First-principles data

Tl3CaHgTa3O14 in C2/c
functional: r2SCAN+rVV10
net moment per formula unit: 0.00 μB

In2TeSe4 in C2
functional: r2SCAN+rVV10
net moment per formula unit: 0.00 μB

titanium iron osmium silicide (TiFeOsSi) in P4/nmm
functional: DFT (r2SCAN)
net moment per formula unit: 0.00 μB

lutetium silver sulfide (LuAgS2) in Pnma
functional: hybrid DFT (HSE06)
net moment per formula unit: 0.00 μB

Na2AcNiAl21O35 in P-1
functional: DFT (r2SCAN)
net moment per formula unit: 0.00 μB

palladium platinum silicide (PdPtSi2) in Pmc21
functional: DFT (r2SCAN)
net moment per formula unit: 0.00 μB

ZrScRu2Co4C2 in I4/mmm
functional: PBEsol+SOC
remark: another spin order may be lower
net moment per formula unit: 0.94 μB

praseodymium iron germanide (PrFeGe3) in I4mm
functional: DFT (r2SCAN)
net moment per formula unit: 2.65 μB